Calculated properties

SevenNet-l3i5 (machine-learned potential) run on ordered Nb0.5Ta0.5C (P4/mmm, No. 123) finished: cell volume = 45.34 Å³, number of atoms in the cell = 4
HSEsol run on Ge2 Nb2 Y1 Zr1 (P4mm, No. 99) finished: cell volume (6 atoms) = 115.7 Å³, volume per atom = 19.29 Å³
r2SCAN run on Ag1 Fe2 Sc5 (I4/mcm, No. 140) finished: cell volume (Z = 4) = 641.9 Å³, volume per atom = 20.06 Å³
r2SCAN+U run on cesium tetrafluoromanganate(II) (Cs2MnF4) (I4/mmm, No. 139) finished: cell volume (Z = 2) = 276.6 Å³
r2SCAN+rVV10 run on Mg4TeSe3 (I-42m) finished: cell volume = 443.7 Å³, number of formula units Z = 2, volume per atom = 27.73 Å³
HSE06+D3 run on Bi2 Pb1 Po4 (R-3m, No. 166) finished: cell volume (hexagonal axes) = 724.3 Å³, number of atoms in the cell = 21
r2SCAN run on Mo2 S8 Sn1 Ti1 (C2/m, No. 12) finished: cell volume = 493.9 Å³, number of atoms in the cell = 24
r2SCAN run on Cu2 Lu1 Ni3 (R3m, No. 160) finished: cell volume (hexagonal axes, 18 atoms) = 233.1 Å³, volume per atom = 12.95 Å³
PBEsol run on As2 B1 Ga1 (Pmc21, No. 26) finished: cell volume = 142.0 Å³, number of formula units Z = 2, volume per atom = 17.75 Å³
r2SCAN run on cubic strontium manganite finished: cell volume (5 atoms) = 54.50 Å³
rev-vdW-DF2 run on γ-cesium tin bromide finished: cell volume (20 atoms) = 746.7 Å³
r2SCAN run on Mg3Ag2Ga (P4/mmm) finished: cell volume (Z = 1) = 109.1 Å³